Computed values

With r²SCAN with HSE06 band edges, we obtain for F on O's site in Ge(SeO3)2 [P21/c] (site 4e at 0.29 0.71 0.59) a zero phonon line (electron capture at charge +1) of 3.14 eV, a relaxation energy (electron capture at charge +1) of 2.12 eV, a mean phonon energy (electron capture at charge +1) of 49 meV, a lower bound on the Huang Rhys factor (electron capture at charge +1) of 43.3, a classical barrier to nonradiative capture (electron capture at charge +1) of 0.12 eV and an emission peak if radiative (electron capture at charge +1) of 1.02 eV.